- Ba1 Ge7 P12 in R-3: r²SCAN percent change in lattice parameter a per 1% change in volume 0.29, percent expansion of the c axis for 1% volume expansion 0.42
- Ag1 Ga1 S1 Te1 in I2₁2₁2₁: r2SCAN+rVV10 percent change in lattice parameter a per 1% change in volume 0.51, axial strain εb (%) at a volume strain of 1% 0.11, percent expansion of the c axis for 1% volume expansion 0.37